Q: What does r2SCAN+rVV10 give for a film of AuZn(100) [Pm-3m] on PbO(100) [Pbcm] (remark: this method failed a lab check: work of separation)?
A: The work of separation (WoS) is 0.66 J m-2.

Task: estimate the r2SCAN+rVV10 result for a film of YCuS2(001) [Pnma] on Si3N4(0001) [P63/m].
Answer: work of separation (WoS) 0.799 J m-2, minimum interfacial distance 1.89 Å and dipole-induced potential shift at the interface -1.47 eV